DFT results

Formula; Symmetry; Theory; Result
CaCrN2; R-3m; r2SCAN+rVV10; unit-cell volume (hexagonal axes, Z = 3) 129.5 Å³
V4N3; R-3m; PET-MAD-S 1.6 (machine-learned potential); "unit-cell volume (hexagonal axes) 197.0 Å³; number of formula units Z 3; volume per atom 9.381 Å³"
Co3Ru2Cu2; C2/m; PBEsol; "unit-cell volume (Z = 2) 161.4 Å³; volume per atom 11.53 Å³"
In2SbAs; P-4m2; r2SCAN; "unit-cell volume 127.2 Å³; number of formula units Z 1"
LaAl; Cmcm; r2SCAN; "unit-cell volume 425.6 Å³; number of formula units Z 8; volume per atom 26.60 Å³"
titanium molybdenum aluminum carbide Ti3Mo3Al2C4; P3m1; PBEsol; unit-cell volume (12 atoms) 145.7 Å³
Heusler Ni2MnIn; -; LDA; "unit-cell volume 202.6 Å³; number of formula units Z 4; volume per atom 12.66 Å³"
strontium barium oxide SrBaO4; C2/m; PBEsol; "unit-cell volume (12 atoms) 177.8 Å³; volume per atom 14.82 Å³"
CdZn2SSe2; P3m1; Stillinger-Weber (force field); "unit-cell volume 140.8 Å³; number of atoms in the cell 6"
intermetallic Ti2MoNi; P4/mmm; PET-OMat-S (machine-learned potential); "unit-cell volume 58.98 Å³; number of formula units Z 1; volume per atom 14.74 Å³"
intermetallic TiV6Mo5; Cmmm; PET-OMat-S (machine-learned potential); "unit-cell volume 349.3 Å³; number of atoms in the cell 24"
mercuric bromoiodide; P21/m; r2SCAN+D4; "unit-cell volume 222.5 Å³; number of atoms in the cell 6; volume per atom 37.08 Å³"
monoclinic cobalt metagermanate; -; r2SCAN+U; "unit-cell volume 443.6 Å³; number of atoms in the cell 40; volume per atom 11.09 Å³"
Hf2S3Se; P3m1; rVV10; "unit-cell volume 140.1 Å³; number of formula units Z 1"
Mg4Zn2S3Te3; Cm; r2SCAN; "unit-cell volume (24 atoms) 636.2 Å³; volume per atom 26.51 Å³"
Si2GeO6; C2; MACE-MPA-0 (machine-learned potential); "unit-cell volume 244.8 Å³; number of atoms in the cell 18"
radium lanthanum molybdenum oxide Ra2LaMoO6; Fm-3m; r2SCAN-L; "unit-cell volume (40 atoms) 658.4 Å³; volume per atom 16.46 Å³"
gallium aluminum antimonide GaAlSb2; R3m; r2SCAN+rVV10; "unit-cell volume (hexagonal axes) 346.0 Å³; number of formula units Z 3; volume per atom 28.83 Å³"
Gd2MoO6; I41/acd; r2SCAN; unit-cell volume (72 atoms) 961.9 Å³
strontium dialuminate; Pmn21; r2SCAN; "unit-cell volume 319.2 Å³; number of atoms in the cell 24"
TlSe-type InGaSe2; I4/mcm; vdW-DF-cx; "unit-cell volume 396.3 Å³; number of formula units Z 4"
Sc3GaAlN5; I4mm; MACE-MPA-0+D3(BJ) (machine-learned potential); "unit-cell volume 209.2 Å³; number of formula units Z 2"
silver chromium vanadium selenide Ag2CrVSe4; Cm; r2SCAN+rVV10; "unit-cell volume 665.0 Å³; number of formula units Z 4"
indium gallium arsenide InGa3As4; R3m; MACE-MPA-0 (machine-learned potential); "unit-cell volume (hexagonal axes) 604.5 Å³; number of atoms in the cell 24"